crystal; symmetry; theory; remark; net moment [μB/formula unit]
V4Cr2Al3C3; C2/c, no. 15; r2SCAN; -; 0.00
TaBr2F2; Pc, no. 7; r²SCAN+rVV10; -; 1.0
Rb2PaTaSe6; P-6m2, no. 187; r2SCAN; -; 0.00
Ti2VSe6; C2/m, no. 12; HSE06+D3(BJ); other calculations of this phase find no net moment; 1.60